Simulation summary

Formula & Space group & Method & Result \\
\hline
La4Pb3 & I-43d & DFT-PBEsol & volume of the unit cell 931.6 Å³; number of formula units Z 4 \\
SnS₂ (tin disulfide) & Fd3̄m & PBE+D3 & unit-cell volume 1150 Å³; number of atoms in the cell 48; volume per atom 23.97 Å³ \\
SnSiO4 & P2221 & MS1 & volume of the unit cell 217.9 Å³; number of atoms in the cell 12; volume per atom 18.16 Å³ \\
Co₆WTa & P4/mmm & EAM (force field) & cell volume V (Z = 1) 98.35 Å³; volume per atom 12.29 Å³ \\
KIn2TaSe4 & I-42m & N12 & conventional cell volume 488.8 Å³; number of atoms in the cell 16 \\
Co₉Cr₂Ti & P4/mmm & MACE-MPA-0 (machine-learned potential) & unit cell volume (12 atoms) 134.1 Å³; volume per atom 11.18 Å³ \\
ScMn₂Sr₃O₉ & P3̄m1 & r²SCAN+U & volume of the conventional unit cell (15 atoms) 177.4 Å³ \\
Ni₃RuY₂ & R3̄m & vdW-DF-C09 & unit cell volume (hexagonal axes, Z = 3) 275.5 Å³; volume per atom 15.31 Å³ \\